HSE06 without dispersion (on r²SCAN+rVV10's structures) predicts that PbSnO2 (Pmmn) (scheme: MBD-FI, parts: layers) has an exfoliation energy E_exf at the HSE06 level with no vdW term of 2.9 meV Å⁻².